First-principles data

Sr2Si3Ge (Pmm2) / PET-OMat-S (machine-learned potential) / volume of the conventional unit cell 144.9 Å³ / number of formula units Z 1 / volume per atom 24.14 Å³
tetragonal Pb<sub>3</sub>SeTe<sub>2</sub> (I4/mmm, No. 139) / r²SCAN / unit cell volume (Z = 2) 397.7 Å³
tetragonal CsRbHg<sub>2</sub>Bi<sub>2</sub> (P4mm, No. 99) / HSE06 / unit cell volume 233.7 Å³ / number of formula units Z 1 / volume per atom 38.95 Å³
tetragonal ordered W<sub>0.25</sub>Mo<sub>0.75</sub> (P4/mmm, No. 123) / PBEsol / volume of the conventional unit cell (4 atoms) 61.74 Å³
CaPdAl3 (I4mm) / r²SCAN / unit cell volume 196.1 Å³ / number of atoms in the cell 10 / volume per atom 19.61 Å³
Li(NH3)I (Cmc21) / vdW-DF3-opt2 / unit cell volume 378.7 Å³ / number of formula units Z 4
La<sub>4</sub>Ga<sub>2</sub>O<sub>9</sub> cuspidine / HSE06 / cell volume 976.8 Å³ / number of formula units Z 4
tetragonal Cu<sub>2</sub>InGaTe<sub>4</sub> (I-4, No. 82) / r²SCAN / unit-cell volume 497.4 Å³ / number of atoms in the cell 16
cubic WC (Fm-3m, No. 225) / PBE / unit cell volume 84.00 Å³ / number of formula units Z 4 / volume per atom 10.50 Å³
tetragonal Cs<sub>2</sub>NaLiS<sub>2</sub> (P-4m2, No. 115) / PBEsol / unit cell volume 164.7 Å³ / number of atoms in the cell 6
monoclinic Al<sub>2</sub>TaNbO<sub>8</sub> (P2, No. 3) / PBEsol / volume of the conventional unit cell 119.8 Å³ / number of formula units Z 1
monoclinic CaYCo<sub>4</sub>O<sub>7</sub> (C2, No. 5) / PBE+U / cell volume V 335.7 Å³ / number of formula units Z 2
Hf3Si5C8 (P3m1) / PET-OMAD-S (machine-learned potential) / cell volume V (Z = 1) 197.7 Å³
orthorhombic Ba<sub>2</sub>Bi<sub>3</sub> (Pnna, No. 52) / r2SCAN+rVV10 / unit cell volume (Z = 4) 783.2 Å³
CrVO3 (R3c) / r²SCAN / cell volume (hexagonal axes) 293.9 Å³ / number of atoms in the cell 30
wurtzite CdS (P6<sub>3</sub>mc, No. 186) / PET-OMat-S (machine-learned potential) / conventional cell volume 104.7 Å³ / number of atoms in the cell 4
ReO2I2 (I4/mmm) / vdW-DF-cx / cell volume 232.5 Å³ / number of formula units Z 2 / volume per atom 23.25 Å³
rhombohedral Au<sub>3</sub>AsS<sub>3</sub> (R3c, No. 161) / PBEsol / cell volume V (hexagonal axes, Z = 6) 863.6 Å³
rhombohedral Ag<sub>3</sub>AuSe<sub>2</sub> (R32, No. 155) / PET-OMat-S (machine-learned potential) / cell volume V (hexagonal axes) 412.2 Å³ / number of formula units Z 3
orthorhombic La<sub>3</sub>Au<sub>2</sub>Si<sub>2</sub> (Immm, No. 71) / r²SCAN / unit cell volume 360.4 Å³ / number of atoms in the cell 14 / volume per atom 25.74 Å³
tetragonal WGe<sub>2</sub> (I4/mmm, No. 139) / MS-B86bl / unit-cell volume 89.78 Å³ / number of formula units Z 2
cubic Ba<sub>3</sub>WS<sub>6</sub> (Fm-3m, No. 225) / vdW-DF / unit-cell volume (40 atoms) 1225 Å³ / volume per atom 30.62 Å³
triclinic Ag<sub>2</sub>HgBr<sub>2</sub>I<sub>2</sub> (P1, No. 1) / GFN1-xTB (tight binding) / cell volume V (Z = 1) 247.3 Å³ / volume per atom 35.33 Å³
tetragonal Cu<sub>2</sub>CdSnTe<sub>4</sub> (I-4, No. 82) / r²SCAN / unit cell volume (16 atoms) 483.5 Å³